First-principles data

DFT (r2SCAN) predicts that Li4Cr3ZnO8 (R-3m) (remark: another spin order may be lower) has a magnetic moment of 8.0 μB/formula unit. DFT (r2SCAN) gives ZnCo2InSe4 (P-42m) a total magnetic moment of 0.00 μB/formula unit. DFT-LDA predicts that PtCo3 (Pm-3m) has a total magnetic moment of 5.10 μB per formula unit. DFT (r2SCAN) predicts that ZrTi2Ge (P42/n) has a magnetic moment per formula unit of 0.00 μB. DFT (PBEsol) gives VTaO4 (I41md) a net magnetic moment of 2.00 μB per formula unit. LDA+U gives BaVBr6 (R-3) (remark: another spin order may be lower) a total spin moment per formula unit of 1.00 μB. v2-sregTM gives Co2CuAl3 (P3m1) (remark: another spin order may be lower) a net moment m per formula unit of 3.27 μ_B. r²SCAN+rVV10 predicts that Na3CuTe2 (I4132) has a magnetic moment per formula unit of 0.00 μB. LAK gives CoZn5O6 (P3m1) (remark: another spin order may be lower) a net moment of 3.01 μB/formula unit. DFT (r2SCAN) predicts that CaCu5-type GdFe5 (P6/mmm) has a total spin moment of 5.08 μB per formula unit. r²SCAN+rVV10 gives Ca2Lu2S5 (Cm) a magnetic moment of 0.00 μB per formula unit. DFT (r2SCAN) predicts that Ba2(SO5)(SO3) (Pm) has a net moment of 0.00 μB/formula unit.